Calculated properties

1. Na2Pb2MgO6 (C2/m): hybrid DFT (HSE06) computed minimum vertical gap between the valence and conduction bands 2.86 eV, computed SOC-corrected band gap 2.71 eV, computed minimum direct band gap with spin-orbit coupling 2.86 eV
2. CaAg9Sn2 (R-3m): DFT (r2SCAN) Bader partial charge averaged over Ca sites 1.47 e, Bader partial charge averaged over Ag sites -0.19 e, Bader partial charge averaged over Sn sites 0.13 e
3. Sr9Ni7O21 (P1): r²SCAN+U effective mass of electrons 11.00 m_e
4. Mo4InGaC2 (P-6m2): DFT (r2SCAN) wavelength of the reflectance dip 550 nm, reflectance R(λ_dip) 41 %